## CaNi2Zn3 (P6/mmm)
r²SCAN results
mean atomic volume: 15.4 Å3/atom

## Ru2PtAl3 (Cmmm)
HSE06 results
mean atomic volume: 13.4 Å3/atom